## SrTeO4(100) surface (No. 60), thickness t = 8.4 Å
TASK results
E_vac − E_CBM: 3.89 eV